DFT-r2SCAN gives InAu$_{2}$Sr$_{5}$ (I4/mcm, No. 140) a plasma frequency ω$_{p}$ of 2.18 eV, a √⟨v_F²⟩ of 3.26 ×10⁵ m/s, a ρ·λ of 36.2 ×10⁻¹⁶ Ω m², a min. plasma freq. of 1.97 eV, an ω$_{p}$,max of 2.28 eV and a resistivity × MFP along the best axis of 33.4 ×10⁻¹⁶ Ω m².
DFT-r2SCAN predicts that InPt$_{3}$Ca$_{2}$Si$_{4}$ (P$\bar{4}$m2, No. 115) has a plasma frequency ω$_{p}$ of 5.23 eV, a √⟨v_F²⟩ of 7.56 ×10⁵ m/s, a ρ·λ of 14.0 ×10⁻¹⁶ Ω m², a min. plasma freq. of 4.18 eV, an ω$_{p}$,max of 5.68 eV and a resistivity × MFP along the best axis of 12.3 ×10⁻¹⁶ Ω m².
DFT-r2SCAN gives RuPt6Zn (P4/mmm) a plasma frequency ω$_{p}$ of 5.26 eV, a √⟨v_F²⟩ of 4.47 ×10⁵ m/s, a ρ·λ of 9.00 ×10⁻¹⁶ Ω m², a min. plasma freq. of 4.73 eV, an ω$_{p}$,max of 5.51 eV and a resistivity × MFP along the best axis of 8.24 ×10⁻¹⁶ Ω m².
r2SCAN+rVV10 gives Sn$_{5}$Se$_{6}$ (C2/m, No. 12) a plasma frequency ω$_{p}$ of 2.75 eV, a √⟨v_F²⟩ of 4.88 ×10⁵ m/s, a ρ·λ of 33.8 ×10⁻¹⁶ Ω m², a min. plasma freq. of 2.53 eV, an ω$_{p}$,max of 2.92 eV and a resistivity × MFP along the best axis of 29.9 ×10⁻¹⁶ Ω m².
r2SCAN+rVV10 predicts that ZrCaSb$_{2}$ (R3m, No. 160) has a plasma frequency ω$_{p}$ of 2.80 eV, a √⟨v_F²⟩ of 5.82 ×10⁵ m/s, a ρ·λ of 37.7 ×10⁻¹⁶ Ω m², a min. plasma freq. of 2.63 eV, an ω$_{p}$,max of 2.88 eV and a resistivity × MFP along the best axis of 35.1 ×10⁻¹⁶ Ω m².
DFT-r2SCAN predicts that Zn$_{4}$CaSr$_{3}$ (P4/mmm, No. 123) has a plasma frequency ω$_{p}$ of 4.75 eV, a √⟨v_F²⟩ of 5.93 ×10⁵ m/s, a ρ·λ of 14.7 ×10⁻¹⁶ Ω m², a min. plasma freq. of 4.36 eV, an ω$_{p}$,max of 4.93 eV and a resistivity × MFP along the best axis of 13.4 ×10⁻¹⁶ Ω m².
DFT-r2SCAN predicts that Zr3Zn4Ga2 (C2/m) has a plasma frequency ω$_{p}$ of 3.65 eV, a √⟨v_F²⟩ of 4.76 ×10⁵ m/s, a ρ·λ of 18.2 ×10⁻¹⁶ Ω m², a min. plasma freq. of 2.95 eV, an ω$_{p}$,max of 4.63 eV and a resistivity × MFP along the best axis of 12.7 ×10⁻¹⁶ Ω m².
DFT-r2SCAN gives SnNi$_{15}$Ge$_{4}$ (P4/mmm, No. 123) a plasma frequency ω$_{p}$ of 1.79 eV, a √⟨v_F²⟩ of 1.80 ×10⁵ m/s, a ρ·λ of 33.4 ×10⁻¹⁶ Ω m², a min. plasma freq. of 1.53 eV, an ω$_{p}$,max of 1.90 eV and a resistivity × MFP along the best axis of 28.1 ×10⁻¹⁶ Ω m².
DFT-r2SCAN gives CuPdMg (Cm, No. 8) a plasma frequency ω$_{p}$ of 6.40 eV, a √⟨v_F²⟩ of 9.85 ×10⁵ m/s, a ρ·λ of 12.2 ×10⁻¹⁶ Ω m², a min. plasma freq. of 4.93 eV, an ω$_{p}$,max of 7.73 eV and a resistivity × MFP along the best axis of 8.70 ×10⁻¹⁶ Ω m².
DFT-r2SCAN predicts that SnIn$_{2}$Ag (P4/mmm, No. 123) has a plasma frequency ω$_{p}$ of 8.50 eV, a √⟨v_F²⟩ of 13.1 ×10⁵ m/s, a ρ·λ of 9.37 ×10⁻¹⁶ Ω m², a min. plasma freq. of 7.89 eV, an ω$_{p}$,max of 8.80 eV and a resistivity × MFP along the best axis of 8.94 ×10⁻¹⁶ Ω m².
DFT-r2SCAN gives Al$_{20}$V$_{2}$Lu (Fd$\bar{3}$m, No. 227) a plasma frequency ω$_{p}$ of 2.67 eV, a √⟨v_F²⟩ of 3.66 ×10⁵ m/s and a ρ·λ of 28.3 ×10⁻¹⁶ Ω m².
DFT-r2SCAN predicts that CeAmIn6 (P4/mmm) has a plasma frequency ω$_{p}$ of 3.66 eV, a √⟨v_F²⟩ of 5.08 ×10⁵ m/s, a ρ·λ of 20.7 ×10⁻¹⁶ Ω m², a min. plasma freq. of 3.55 eV, an ω$_{p}$,max of 3.72 eV and a resistivity × MFP along the best axis of 19.6 ×10⁻¹⁶ Ω m².
DFT-r2SCAN predicts that PdS (P4$_{2}$/mmc, No. 131) has a plasma frequency ω$_{p}$ of 0.42 eV, a √⟨v_F²⟩ of 1.48 ×10⁵ m/s, a ρ·λ of 481 ×10⁻¹⁶ Ω m², a min. plasma freq. of 0.40 eV, an ω$_{p}$,max of 0.44 eV and a resistivity × MFP along the best axis of 418 ×10⁻¹⁶ Ω m².
DFT-r2SCAN gives La6RuAu2O (P21/c) a plasma frequency ω$_{p}$ of 1.63 eV, a √⟨v_F²⟩ of 1.97 ×10⁵ m/s, a ρ·λ of 39.5 ×10⁻¹⁶ Ω m², a min. plasma freq. of 1.38 eV, an ω$_{p}$,max of 1.81 eV and a resistivity × MFP along the best axis of 33.5 ×10⁻¹⁶ Ω m².
DFT-r2SCAN predicts that Pt$_{2}$La (P6/mmm, No. 191) has a plasma frequency ω$_{p}$ of 3.86 eV, a √⟨v_F²⟩ of 3.52 ×10⁵ m/s, a ρ·λ of 13.9 ×10⁻¹⁶ Ω m², a min. plasma freq. of 3.54 eV, an ω$_{p}$,max of 4.00 eV and a resistivity × MFP along the best axis of 11.9 ×10⁻¹⁶ Ω m².
DFT-r2SCAN predicts that InRh$_{4}$Ti$_{5}$ (P4/mmm, No. 123) has a plasma frequency ω$_{p}$ of 3.23 eV, a √⟨v_F²⟩ of 2.72 ×10⁵ m/s, a ρ·λ of 14.9 ×10⁻¹⁶ Ω m², a min. plasma freq. of 1.62 eV, an ω$_{p}$,max of 3.78 eV and a resistivity × MFP along the best axis of 11.2 ×10⁻¹⁶ Ω m².